Calculated properties

formula & space group & functional & remark & result \\
\hline
Hf₅In₂Al & I4/mmm & r2SCAN & - & energy above hull (E_hull) 21 meV per atom; cohesive energy E_c 5.29 eV atom⁻¹; N(E_F) 0.82 per eV per atom; band-structure Sommerfeld coefficient γ_band 15.44 mJ/(mol K²); ρ_calc 11.43 g/cm^3; formation energy per atom including spin-orbit coupling -0.269 eV atom⁻¹ \\
YNiGaAl₃ & Cmcm & r2SCAN & - & energy above hull (E_hull) 42 meV per atom; cohesive energy E_c 4.32 eV atom⁻¹; N(E_F) 0.32 per eV per atom; band-structure Sommerfeld coefficient γ_band 4.50 mJ/(mol K²); ρ_calc 4.86 g/cm^3 \\
Sc₂Ni₃Ge₅ & Cmc2₁ & r2SCAN & - & energy above hull (E_hull) 55 meV per atom; cohesive energy E_c 4.66 eV atom⁻¹; N(E_F) 0.34 per eV per atom; band-structure Sommerfeld coefficient γ_band 8.0 mJ/(mol K²); ρ_calc 6.91 g/cm^3 \\
YSc₂ & Cm & r2SCAN & - & energy above hull (E_hull) 49 meV per atom; cohesive energy E_c 4.01 eV atom⁻¹; N(E_F) 0.88 per eV per atom; band-structure Sommerfeld coefficient γ_band 6.21 mJ/(mol K²); ρ_calc 3.56 g/cm^3 \\
Cu2AlBS4 & I-4 & r2SCAN & - & molar heat capacity at constant volume at 50 K 33.6 J/(mol K); molar heat capacity at constant volume at 100 K 78.4 J/(mol K); molar heat capacity at constant volume at 200 K 136.8 J/(mol K); molar heat capacity at constant volume at 298 K 164.0 J/(mol K); molar heat capacity at constant volume at 600 K 188.8 J/(mol K); molar heat capacity at constant volume at 1000 K 196.0 J/(mol K) \\
Ce5CmN6 & C2/m & r2SCAN & - & energy above hull (E_hull) 4 meV per atom; cohesive energy E_c 6.04 eV atom⁻¹; N(E_F) 0.89 per eV per atom; band-structure Sommerfeld coefficient γ_band 2.51 ×10⁻⁴ k_B/K per atom; ρ_calc 8.76 g/cm^3; M_tot 3.71 μB per formula unit \\
amorphous Fe74Si14Zr12 & - & r2SCAN & a learned potential made the glass & vibrational entropy at 300 K 3.46 k_B per atom; zero point energy E_ZP 38.5 meV per atom \\
DyPd₂Si₂ & I4/mmm & r2SCAN & - & energy above hull (E_hull) 0.0 meV per atom; N(E_F) 0.42 per eV per atom; band-structure Sommerfeld coefficient γ_band 4.90 mJ/(mol K²); ρ_calc 8.49 g/cm^3 \\
La₂O₂Te & I4/mmm & PBEsol & - & absolute entropy at 298.15 K 155.10 J/(mol K) \\
Ca4Al6O12Te & I-43m & r2SCAN & - & molar heat capacity at constant volume at 50 K 76 J/(mol K); molar heat capacity at constant volume at 100 K 177 J/(mol K); molar heat capacity at constant volume at 200 K 320 J/(mol K); molar heat capacity at constant volume at 298 K 407 J/(mol K); molar heat capacity at constant volume at 600 K 515 J/(mol K); molar heat capacity at constant volume at 1000 K 550 J/(mol K) \\
InGa₃ & Fm3̄m & r2SCAN & - & energy above hull (E_hull) 166 meV per atom; cohesive energy E_c 2.56 eV atom⁻¹; N(E_F) 0.38 per eV per atom; band-structure Sommerfeld coefficient γ_band 3.56 mJ/(mol K²); ρ_calc 6.61 g/cm^3 \\
Hf₅ZrAl₃ & P6₃/mcm & r2SCAN & - & energy above hull (E_hull) 44 meV per atom; cohesive energy E_c 5.68 eV atom⁻¹; N(E_F) 0.79 per eV per atom; band-structure Sommerfeld coefficient γ_band 16.65 mJ/(mol K²); ρ_calc 9.89 g/cm^3; formation energy per atom including spin-orbit coupling -0.321 eV atom⁻¹ \\